First-principles data

Calculations on an oxygen monovacancy (VO) in CaHf$_{4}$O$_{12}$Sr$_{3}$ (Pm, monoclinic) (1b site (0.07, 0.5, 0.51)) with r2SCAN with HSE06 band edges (remark: further charges may be stable) yield a transition level ε(2+/1+) measured from the VBM of 3.58 eV, a transition level ε(2+/1+) measured down from the CBM of 2.33 eV, a transition level ε(1+/0) measured from the VBM of 4.54 eV and a transition level ε(1+/0) measured down from the CBM of 1.37 eV.
With r2SCAN meta-GGA, we obtain for GeNi$_{4}$Zn$_{3}$ (I4/mmm, tetragonal) a shear modulus G of 44.4 GPa, an E of 123 GPa, a ν of 0.38, a crystal density of 8.93 g/cc, a bulk modulus B of 171 GPa and an A$_{U}$ of 11.